Crystal & Symmetry & Case & Functional & Remark & Result \\
\hline
KLa2OsO6 & P21/c & - & r²SCAN & - & calculated least direct gap 1.56 eV; calculated band gap with spin-orbit coupling 1.31 eV \\
C5H10N2S5 & P-1 & - & HSE06 & - & calculated least direct gap 4.11 eV; calculated band gap with spin-orbit coupling 4.07 eV \\
tetragonal TiAlN2(001) [rock salt (100)]/cubic NdSe(100) & - & - & r2SCAN+rVV10 & - & work of separation 1.33 J/m²; shortest distance across 2.71 Å; contact potential -0.92 eV \\
β-Ga2O3 & C2/m & Be–N defect pair (Be_Ga–N_O) & HSE06 & Be_Ga–N_O(+6) has rearranged away from the named sites; the host may rearrange around Be_Ga–N_O(+6); Be_Ga–N_O(+6) may not be converged; shallow levels aren't counted & highest stable charge 6 e \\